First-principles data

Formula  Symmetry  Case  Method  Result
half-Heusler TiNiGe  #216  temperature: 600 K  r2SCAN  frequency below which phonons contribute 50% of κL in 100 nm grains 130 cm⁻¹; frequency below which phonons contribute 90% of κL in 100 nm grains 227 cm⁻¹
Na2(SH)I  #11  -  r2SCAN  bulk-to-shear modulus ratio 1.98; P-wave velocity VP 3.40 km/s; speed of sound (transverse waves) 1.87 km/s; average acoustic velocity 2.08 km/s; ΘD 216 K; κ_min 0.48 W/mK